r2SCAN with HSE06 band edges gives Sr on Zr's site in Sr6ZrO8 in Fm-3m a FWHM at 300 K of the luminescence from electron capture by a centre of charge -1 of 0.52 eV.
r2SCAN with HSE06 band edges gives substitutional vanadium on the Al site in Ca3Al2As4 in C2/c, monoclinic an emission FWHM at 300 K for hole capture in charge state -1 of 0.32 eV.